First-principles data

r²SCAN gives CaB2S4 in No. 66 (for T = 600 K) a third-order force as a percentage of the second-order force for classical thermal displacements of 21, a percentage share of four-phonon interactions in the scattering of heat-conducting phonons of 14 and a tunnelling contribution as a percentage of thermal conductivity of 8.
G₀W₀@r2SCAN gives Y2MoO6 in No. 121 a calculated difference between the direct and fundamental G0W0 band gaps without excitonic effects of 0.21 eV.
PBEsol predicts that ordered HfSi1.5Ge0.5C2 in No. 160 (6 GPa) (remark: without LO-TO splitting) has an ω_max(Γ) of 847 1/cm.
r²SCAN predicts that ordered In0.2Ga0.8As0.4Sb0.6 in No. 44 ((001)-plane biaxial strain: +2%) (remark: doubtful: the gap is so narrow that the bands may be crossed or inverted) has a calculated electronic band gap of 0.11 eV.
PBEsol gives ZnBi2F8 in No. 12 a reciprocal of the direction-averaged inverse hole effective mass of 1.525 m₀, a GH of 25.70 GPa, an aggregate Young's modulus Y (VRH) of 68.52 GPa, a Poisson's ratio νH in the Hill approximation of 0.333 and a vL (polycrystal) of 3.925 km/s.
r²SCAN predicts that La2AlSi2 in No. 127 has a plasma frequency ωp of 3.20 eV, an RMS Fermi velocity of 4.60 ×10⁵ m/s, a λ × ρ0 of 23.4 ×10⁻¹⁶ Ω m², a minimum plasma energy ħω_p of 3.06 eV, a max. plasma freq. of 3.47 eV and a figure of merit ρλ along the optimal transport axis of 19.2 ×10⁻¹⁶ Ω m².
PBEsol+DMFT gives MnAgAl2 in No. 123 a largest lasting magnetic moment of any d shell in the paramagnetic regime of 2.480 Bohr magnetons and a largest instantaneous d-shell magnetic moment of 2.908 Bohr magnetons.
r2SCAN+rVV10 shifted to the HSE06 gap gives Rb2Nb3Cl9 in C2/m a calculated energy difference ΔE (absorption onset minus band gap) of 0.05 eV, a photon energy at which the direct absorption coefficient reaches 10 μm⁻¹ of 1.61 eV, a direct contribution to the absorption coefficient at 589 nm of 0.00 per μm and a maximum theoretical PV efficiency for a 0.5-micrometer-thick absorber (direct absorption only) of 15.7 %.
r2SCAN with HSE06 band edges predicts that Rb_{Dy} in RbDyO2 in No. 166 (growth conditions giving the lowest defect formation energy) (remark: further charges may be stable) has an E_form (EF at midgap) of 0.50 eV.
r²SCAN predicts that RhIr2 in No. 71 has a nearest-neighbour bond length d(Rh–Ir) of 2.69 Å.
HSE06 predicts that Bi2Te2BrCl in P3m1 has a calculated electronic band gap of 1.73 eV.
r²SCAN predicts that Y_{Zr} in zirconium boride in No. 164 (1 out of 18) has an a of 3.174 Å, a lattice constant c of 3.567 Å, a mean distance between the dopant and its 12 nearest neighbours of 2.582 Å and an atomic volume change ΔΩ/Ω0 of 0.842 %.